Calculated properties

Ba2BiAlSe5 [Cmc21]; r²SCAN and r²SCAN+rVV10; maximum polar LO phonon wavenumber: 397 cm⁻¹